compound & space group & case & theory & result & expt. \\
\hline
tungsten disilicide (WSi$_{2}$) & C222 & - & DFT (r2SCAN) & crystallographic density D$_{x}$ 9.92 g/cm³; signed distance to the hull of all other phases (positive above) 23 meV/atom; atomization energy per atom 6.06 eV/atom; total DOS at the Fermi energy 0.04 per eV per atom & WSi2 (MoSi2 type (C11b), I4/mmm): density 9.75 g/cm³ (X-ray density) \\
magnesium orthovanadate (Mg$_{3}$V$_{2}$O$_{8}$) & Cmce & evaluated at temperature T = 300 K & DFT (r2SCAN) & phonon frequency at which cumulative κ$_{lat}$ reaches 50% of the total 87 cm^-1; phonon frequency at which cumulative κ$_{lat}$ reaches 90% of the total 204 cm^-1 & - \\
orthorhombic dicobalt silicide & - & double counting: fixed, bands: pbesol, kelvin: 600 & PBEsol+DMFT at 600 K with a fixed double counting & relative DMFT spectral weight of the magnetic ions at the poorer gap edge (taken as 0 for no gap or a gap set by a wide band) 0.00 % & - \\
orthorhombic LaYO$_{3}$(100)/monoclinic Al$_{2}$O$_{3}$(100) & - & - & r2SCAN+rVV10 & ideal work of separation 1.32 J/m^2; shortest distance across the interface 1.85 Å; interfacial dipole shift -0.986 eV & - \\